r2SCAN+U gives Fe₂₂Ni₇O₄₀ [P1̄, no. 2] a G-modulus of 73 GPa and a Young's modulus E of 194 GPa.

DFT-HSE06 gives Ag₂Cl₃Na [Immm, no. 71] a calculated lowest direct bandgap of 3.519 eV.

DFT-PBEsol gives fluorite-type O₂Si a relative energy E_rel (reference: P3121 structure) of 1120 meV atom⁻¹.

DFT-r2SCAN gives GeRh₂Zr [Cmcm, no. 63] a CIELAB lightness L* of 75, a CIELAB red-green coordinate a* of -1, a b* of 0.00 and a CIELAB chroma C* of 1.

DFT-r2SCAN gives AlF₆GaMg [P312, no. 149] an EFG V_zz (Mg) of 0.80 ×10²¹ V/m², an electric field gradient asymmetry η at the magnesium nucleus of 0.00, an abs(C_Q) for Mg of 3.84 MHz, a frequency of the uppermost Mg NQR line of 1.15 MHz, an EFG V_zz (Ga) of -1.25 ×10²¹ V/m² and an electric field gradient asymmetry η at the gallium nucleus of 0.00.

HSE06 + spin-orbit coupling predicts that holes in ZnNi(CN)4 [P42/mcm] (remark: The holes are so heavy that they may hop rather than move in bands, which the calculation assumes) has a S (600 K, doping 1e+18 cm⁻³) of 812 μV/K, a S (600 K, doping 1e+19 cm⁻³) of 613 μV/K, a S (600 K, doping 1e+20 cm⁻³) of 414 μV/K and a S (600 K, doping 1e+21 cm⁻³) of 209 μV/K.

DFT-HSE06 gives F₂K₃NaO₆P₂ (0001) [P3̄m1, no. 164] (top layer a half layer of K, then F, from the bulk band edges) a surface ionization potential (IP) of 5.97 eV.

r2SCAN+U gives Al₈CoO₁₆Zn₃ [P4̄m2, no. 115] (T = 300 K) a phonon frequency at which cumulative κ_lat reaches 50% of the total of 99 cm^-1 and a phonon frequency at which cumulative κ_lat reaches 90% of the total of 310 cm^-1.